First-principles data

[r2SCAN] Zn3IrZr4 [Pmmm, #47]: Zr 4d electron count per atom (filled states) = 3.4, centre of gravity of the occupied Zr 4d states with respect to the Fermi energy = -2.32 eV, Ir 5d electron count per atom (filled states) = 7.9, centre of gravity of the occupied Ir 5d states with respect to the Fermi energy = -3.53 eV, Zn 3d electron count per atom (filled states) = 9.9, centre of gravity of the occupied Zn 3d states with respect to the Fermi energy = -7.59 eV
[r2SCAN] AlNbSc2B8 [P6/mmm, #191]: Sc 3d electron count per atom (filled states) = 1.9, centre of gravity of the occupied Sc 3d states with respect to the Fermi energy = -2.97 eV, Nb 4d electron count per atom (filled states) = 4.0, centre of gravity of the occupied Nb 4d states with respect to the Fermi energy = -4.06 eV, Al 3p electron count per atom (filled states) = 1.4, centre of gravity of the occupied Al 3p states with respect to the Fermi energy = -7.99 eV